DFT results

At the derived from diffusion Monte Carlo on cohesion (with LDA's fixed nodes) and from the RPA on formation and cohesion (on r²SCAN's orbitals) level, Ba2SiSe3S (#4) shows a RPA underestimate of E_coh of 0.25 eV per atom.